First-principles data

AgBiCl4 in C2/c | r2SCAN | cell volume: 756.5 Å³ | number of formula units Z: 4
In<sub>5</sub>Ga<sub>3</sub>Sb<sub>8</sub> in C2/m | PBEsol | volume of the unit cell (32 atoms): 825.4 Å³
CeRh2B2 in Fddd | r2SCAN | volume of the conventional unit cell (40 atoms): 592.8 Å³
half-Heusler LiInGe in F-43m | r2SCAN | volume of the conventional unit cell: 252.2 Å³ | number of formula units Z: 4
β-TiPt | r2SCAN | conventional cell volume: 31.64 Å³ | number of formula units Z: 1
MoIr<sub>3</sub> in Cmcm | PBEsol | unit-cell volume: 227.3 Å³ | number of formula units Z: 4
KNi<sub>2</sub>In<sub>9</sub> in P6/mmm | r2SCAN | unit cell volume: 287.2 Å³ | number of formula units Z: 1
Ba<sub>12</sub>Sr<sub>3</sub>Mg in P4/mmm | r2SCAN | volume of the conventional unit cell: 982.1 Å³ | number of formula units Z: 1